DFT results

Au2 Ga1 Zr1 (I4/mmm) by r2SCAN => minimum Au–Ga interatomic distance 2.91 Å, minimum Au–Zr interatomic distance 2.91 Å
burpalite (Na₂CaZrSi₂O₇F₂) by r2SCAN => minimum Si–O interatomic distance 1.59 Å, minimum Zr–O interatomic distance 2.07 Å, minimum Zr–F interatomic distance 2.10 Å, minimum Ca–F interatomic distance 2.17 Å, minimum Na–F interatomic distance 2.20 Å
Ge2As2O7 (P-1) by r2SCAN => minimum Ge–O interatomic distance 1.74 Å, minimum As–O interatomic distance 1.77 Å
Mg3 Mn1 Ni8 (R3m) by r2SCAN => shortest Ni–Ni distance 2.36 Å, minimum Mg–Ni interatomic distance 2.74 Å, minimum Mn–Ni interatomic distance 2.75 Å
C₁₆H₂₂O₁₄P₄Pr₂ (P1̄) by r2SCAN+rVV10 => minimum H–O interatomic distance 0.98 Å, minimum H–C interatomic distance 1.08 Å, shortest C–C distance 1.39 Å, minimum P–O interatomic distance 1.50 Å, minimum Pr–O interatomic distance 2.33 Å
As2 Cs2 Ni1 (Cmcm) by r2SCAN+rVV10 => minimum Ni–As interatomic distance 2.34 Å, minimum Cs–Ni interatomic distance 3.37 Å, minimum Cs–As interatomic distance 3.59 Å
Ag3 Bi3 Se8 Ti1 (R3̄m) by r2SCAN+rVV10 => minimum Ti–Se interatomic distance 2.62 Å, minimum Ag–Se interatomic distance 2.80 Å, minimum Bi–Se interatomic distance 2.92 Å
Co6 In5 Mn1 (Cmmm) by r2SCAN => minimum Co–In interatomic distance 2.61 Å, minimum Mn–Co interatomic distance 2.65 Å
Ba1 Sr2 Zn1 (P4mm) by r2SCAN => minimum Sr–Zn interatomic distance 3.39 Å, minimum Ba–Zn interatomic distance 3.52 Å, shortest Sr–Sr distance 4.09 Å
Co2 Rh1 Se12 Ta4 (C2/m) by r2SCAN+rVV10 => minimum Co–Se interatomic distance 2.36 Å, minimum Rh–Se interatomic distance 2.42 Å, minimum Ta–Se interatomic distance 2.51 Å
Nb1 Ti4 Zn1 (C2/m) by r2SCAN => shortest Ti–Ti distance 2.75 Å, minimum Ti–Zn interatomic distance 2.77 Å, minimum Ti–Nb interatomic distance 2.82 Å
C₉H₆Br₂Cl₂N₄O₂ (P1̄) by r2SCAN+rVV10 => minimum C–Br interatomic distance 1.84 Å
Al3 Ce1 Cu1 (I4mm) by r2SCAN => minimum Cu–Al interatomic distance 2.39 Å, minimum Ce–Al interatomic distance 3.14 Å
Ba4 In1 Pd1 (C2/c) by r2SCAN => minimum Ba–Pd interatomic distance 3.36 Å, minimum Ba–In interatomic distance 3.60 Å
As4 Ba3 Bi1 (Immm) by r2SCAN+rVV10 => shortest As–As distance 2.44 Å, minimum Bi–As interatomic distance 2.97 Å, minimum Ba–As interatomic distance 3.31 Å
Br6 K1 Na3 Rb2 (C2/m) by r2SCAN+rVV10 => minimum Na–Br interatomic distance 2.99 Å, minimum K–Br interatomic distance 3.27 Å, minimum Rb–Br interatomic distance 3.33 Å